Calculated properties

We ran PBEsol+D3(BJ) on MgZnO2 (space group P4/mmm) and found that its volume of the conventional unit cell is 37.36 Å³ and its number of atoms in the cell is 4.